Computed values

Compound & Symmetry & Theory & Real relative permittivity (n² − k²) at 633 nm & Imaginary part of the dielectric function at 633 nm \\
\hline
IrZn6 & Cmmm & DFT-r2SCAN & 0.68 & 12 \\
Ba2NiRhIn6 & R-3m & DFT-r2SCAN & -5.5 & 24 \\